{"formula": "InRu5Si2Zr2", "sg": "P4/mbm", "xc": "r²SCAN", "G [GPa]": 104, "Young's modulus [GPa]": 268, "Poisson ratio": 0.29, "mass density [g/cm³]": 9.12, "hydrostatic bulk modulus [GPa]": 209, "universal elastic anisotropy index": 0.13}
{"formula": "HLi23N8", "sg": "P3m1", "case": "ion: Li, by: vacancy, directions: 3", "xc": "a learned potential (on structures that it relaxed and DFT didn't)", "Li vacancy migration barrier for 3D diffusion (machine-learning potential) [eV]": 0.17}
{"formula": "O6ScTeY", "sg": "P-31c", "xc": "r²SCAN", "EFG tensor eigenvalue V_zz for Y [×10²¹ V/m²]": -0.67, "EFG asymmetry parameter η at the Y site": 0.00, "EFG tensor eigenvalue V_zz for Sc [×10²¹ V/m²]": 2.94, "EFG asymmetry parameter η at the Sc site": 0.00, "Sc NQCC (absolute value) [MHz]": 15.6, "highest-frequency Sc NQR line [MHz]": 3.35}
{"formula": "Ag3O4PdY", "sg": "C2/c", "xc": "r²SCAN", "magnetic moment per atom [μB/atom]": 0.00}
{"formula": "NaSr4Sb3O12", "sg": "P21/c", "xc": "r²SCAN", "largest ω_LO among the polar modes [cm-1]": 791}
{"formula": "Hf4N3P2", "sg": "R-3m", "xc": "r²SCAN", "V/N [Å³ per atom]": 13.8}
{"formula": "IrLiTe2", "sg": "P-3m1", "xc": "LDA", "lowest optical phonon frequency at Γ (imaginary shown as negative) [cm-1]": 150.3}
{"formula": "cadmium metaarsenate (CdAs2O6)", "sg": "P-31m", "xc": "r2SCAN+rVV10", "mass density [g/cm³]": 6.03, "energy above the convex hull of competing phases [meV atom⁻¹]": -79, "crystal binding energy relative to isolated atoms [eV/atom]": 4.20}
{"formula": "Ga2O6Sr3", "sg": "I4/mmm", "case": "oxygen-site nitrogen, on the 8g position, fractional coordinates 0, 0.5, 0.08", "xc": "r2SCAN with HSE06 band edges", "number of unpaired electrons in the 0 charge state": 1, "number of unpaired electrons in the -1 charge state": 0.00}
{"formula": "Br18CsErNb6", "sg": "P-31c", "xc": "r2SCAN+rVV10", "G [GPa]": 17.0, "Young's modulus [GPa]": 41.8, "Poisson ratio": 0.23, "mass density [g/cm³]": 5.18, "hydrostatic bulk modulus [GPa]": 25.7, "universal elastic anisotropy index": 0.30}
{"formula": "Bi2Ca7Sn2", "sg": "R-3m", "xc": "HSE06", "calculated minimum direct energy gap [eV]": 1.35}
{"formula": "Ba2CaF6", "sg": "Immm", "case": "missing fluorine atom, site multiplicity 4, Wyckoff letter h, frac. coords 0 0.28 0.5", "xc": "r2SCAN with HSE06 band edges", "remark": "further charges may be stable", "zero-phonon line for hole capture in charge state 0 [eV]": 7.36, "relaxation energy E_rel (hole capture, initial charge 0) [eV]": 1.57, "⟨ħω⟩ (h⁺ capture, initial q = 0) [meV]": 33, "Huang–Rhys factor (lower bound) for hole capture in the 0 charge state": 47.0, "classical barrier height E_b for nonradiative h⁺ capture at q = 0 [eV]": 5.33, "emission maximum assuming radiative hole capture by a center of charge 0 [eV]": 5.79}
{"formula": "cubic potassium tantalate", "xc": "r²SCAN", "cohesive energy [eV/atom]": 6.39}
{"formula": "BiCdIO2", "sg": "I4mm", "xc": "PBEsol", "V/N [Å³ per atom]": 20.2}
{"formula": "BrErS", "sg": "Pmmn", "xc": "rVV10", "remark": "doubtful: the gap is so narrow that the bands may be inverted", "hole effective mass m_h* harmonically averaged over directions [m0]": 0.461}
{"formula": "LiAcVN3", "sg": "Cmcm", "xc": "HSE06", "calculated minimum direct energy gap [eV]": 1.75, "calculated band gap including spin-orbit coupling [eV]": 1.43, "calculated lowest direct bandgap including spin-orbit interaction [eV]": 1.75}
{"formula": "La3MgFe8", "sg": "R3m", "xc": "r²SCAN", "C11 [GPa]": 137, "C12 [GPa]": 57.9, "C13 [GPa]": 49.9, "C33 [GPa]": 152, "C44 [GPa]": 34.5, "C14 [GPa]": -9.5}
{"formula": "Cu5NiPt4", "case": "film, in (100) orientation,, approximately 13 Å thick, indexed in the ordered unit cell, with Co on the outermost Cu sites", "xc": "HSE06", "workfunction [eV]": 4.55}
{"formula": "Ba2AlSe4", "sg": "P21/m", "xc": "r2SCAN+rVV10", "remark": "has imaginary modes; without LO-TO splitting", "top zone-centre optical mode [cm-1]": 391}
{"formula": "BPd6Sr2Zn", "sg": "R-3m", "xc": "r²SCAN", "EFG tensor eigenvalue V_zz for Sr [×10²¹ V/m²]": 1.09, "EFG asymmetry parameter η at the Sr site": 0.00, "Sr NQCC (absolute value) [MHz]": 8.07, "highest-frequency Sr NQR line [MHz]": 1.35, "EFG tensor eigenvalue V_zz for Pd [×10²¹ V/m²]": -7.69, "EFG asymmetry parameter η at the Pd site": 0.25}
{"formula": "GeLa2Ni3", "sg": "P-6m2", "case": "under biaxial strain of +1% in the (0001) plane, other dimensions fixed", "xc": "HSE06", "lowest optical phonon frequency at Γ (imaginary shown as negative) [cm-1]": 69.48}
{"formula": "potassium trichlorocuprate(I) (K2CuCl3)", "sg": "Pnma", "xc": "r2SCAN+rVV10", "centroid of the K-projected phonon DOS [cm-1]": 120, "centroid of the Cu-projected phonon DOS [cm-1]": 94, "centroid of the Cl-projected phonon DOS [cm-1]": 153}
{"formula": "MgO4SnZn2", "sg": "Cm", "case": "(010) slab, 8.4 Å thin film", "xc": "HSE06", "remark": "doubtful: the cells may differ in a second way, such as a distortion that only some of them made, so their differences needn't come from the stated change", "valence band maximum below the vacuum level [eV]": 4.55}
{"formula": "CPdV2", "sg": "R-3m", "xc": "r²SCAN", "Pd NQCC (absolute value) [MHz]": 69.3, "highest-frequency Pd NQR line [MHz]": 20.8, "EFG tensor eigenvalue V_zz for C [×10²¹ V/m²]": 0.10, "EFG asymmetry parameter η at the C site": 0.00}